DFT results

Task: estimate the SevenNet-0 (machine-learned potential) result for Ba4Sn3O10 (I4/mmm).
Answer: volume of the conventional unit cell (Z = 2) 533.1 Å³

Task: estimate the DFT-PBEsol result for La4Zn4InGa3 (Pm).
Answer: cell volume V 268.1 Å³ and number of atoms in the cell 12

Task: estimate the DFT (r2SCAN) result for Sr3NiCmO6 (R-3c).
Answer: conventional cell volume (hexagonal axes) 936.5 Å³ and number of atoms in the cell 66

Q: What does DFT (r2SCAN) give for PbNiO3 (Pnma)?
A: The unit cell volume is 223.4 Å³ and the number of atoms in the cell is 20.

Q: What does PBE+U give for Na3LiNi4F12 (Pm)?
A: The unit cell volume is 228.6 Å³ and the number of atoms in the cell is 20.

Task: estimate the DFT-PBEsol result for Ca3Al3Sn2TaO14 (P321).
Answer: conventional cell volume 291.6 Å³, number of atoms in the cell 23 and volume per atom 12.68 Å³

Q: What does DFT-PBE give for SrMg2N2 (P-3m1)?
A: The unit cell volume (Z = 1) is 73.33 Å³ and the volume per atom is 14.67 Å³.

Task: estimate the r²SCAN+rVV10 result for B2AsP (P-4m2).
Answer: cell volume (4 atoms) 50.32 Å³

Q: What does GFN1-xTB (tight binding) give for Pb3HgTe4 (C2/m)?
A: The unit-cell volume (16 atoms) is 471.4 Å³.

Q: What does SevenNet-l3i5 (machine-learned potential) give for Ru2PAs (Pmc21)?
A: The cell volume is 119.1 Å³ and the number of formula units Z is 2.

Q: What does SCAN give for CsY2TlSe4 (P-6m2)?
A: The unit cell volume (8 atoms) is 245.0 Å³ and the volume per atom is 30.62 Å³.

Task: estimate the DFT (r2SCAN) result for CsRbMgPb (P21/m).
Answer: unit cell volume 372.6 Å³ and number of atoms in the cell 8